First-principles data

formula; space group; theory; volume of the unit cell (40 atoms) [Å³]
CsLa2CuSe6; C2/m; r²SCAN; 1211